First-principles data

Within DFT (r2SCAN), rocksaline MgMoN2 is found to have a mass-specific isochoric heat capacity at 298 K of 0.453 J g⁻¹ K⁻¹.